Simulation summary

CsSbS2 (space group P2_1/c) / r²SCANh / volume of the unit cell 541.4 Å³ / number of atoms in the cell 16
BaMgPF (space group P4/nmm) / HSE / volume of the conventional unit cell 177.4 Å³ / number of formula units Z 2
ScAu2 (space group I4/mmm) / GGA-PBEsol / volume of the unit cell 107.0 Å³ / number of formula units Z 2 / volume per atom 17.83 Å³
Cs2SCl4Br2 (space group I4/mmm) / GGA-PBEsol / unit cell volume (18 atoms) 547.0 Å³
LaSi (space group Cmcm) / r²SCAN / cell volume (8 atoms) 207.4 Å³ / volume per atom 25.93 Å³
Hg2SnPbAs4 (space group I-42m) / HSE / unit cell volume (16 atoms) 467.2 Å³
BiBO3 (space group P2_1/c) / r²SCAN+rVV10 / volume of the conventional unit cell 256.8 Å³ / number of formula units Z 4
La6As2PSb3 (space group C2/m) / r²SCAN / cell volume V 770.9 Å³ / number of formula units Z 2
Sr2Hf3S8 (space group C2/m) / LDA / unit cell volume (26 atoms) 624.3 Å³
La2TiVO6 (space group P2_1/c) / r²SCAN+U / unit cell volume 248.6 Å³ / number of atoms in the cell 20
La2Cu2Ge3 (space group Cmcm) / r²SCAN / unit cell volume (Z = 4) 573.2 Å³
Zn2InSb2 (space group P-3m1) / LDA / unit cell volume (5 atoms) 117.3 Å³